Calculated properties

Compound & Space group & Method & Result \\
\hline
La2MgMoO6 & #2 & r2SCAN+U & cell volume V (Z = 1) 126.8 Å³; volume per atom 12.68 Å³ \\
TlBiCl6 & #166 & HSE06 & cell volume V (hexagonal axes, Z = 3) 838.2 Å³ \\
Zr4Ru & I4/m & r²SCAN & cell volume V 207.2 Å³; number of atoms in the cell 10; volume per atom 20.72 Å³ \\
indium(II) selenide & #194 & PET-MAD-S 1.6 (machine-learned potential) & cell volume V (4 atoms) 102.0 Å³ \\